Computed values

SrPdSb (P63/mmc) | DFT-r2SCAN | volume of the conventional unit cell (Z = 2) 164.8 Å³ | volume per atom 27.47 Å³
Ba1 O6 (C2/c, No. 15) | SOGGA | volume of the conventional unit cell (Z = 4) 409.9 Å³
Cr1 Ir2 (C2/m, No. 12) | DFT-HSE06 | volume of the conventional unit cell (Z = 4) 156.5 Å³ | volume per atom 13.05 Å³
ideal beta-cristobalite GeO2 | PBEsol+U | volume of the conventional unit cell (Z = 8) 499.9 Å³
Cu2 S4 Sn1 Tl2 (Ibam, No. 72) | vdW-DF-cx | volume of the conventional unit cell (Z = 4) 794.9 Å³
Na2PdTe (P-3m1) | r2SCAN+rVV10 | volume of the conventional unit cell 109.1 Å³ | number of atoms in the cell 4 | volume per atom 27.27 Å³
B2 Os1 (P63/mmc, No. 194) | DFT (LDA) | volume of the conventional unit cell 53.36 Å³ | number of atoms in the cell 6
O4 Se1 (C2/c, No. 15) | r2SCAN+D3(BJ) (remark: not the ground state) | volume of the conventional unit cell (20 atoms) 292.5 Å³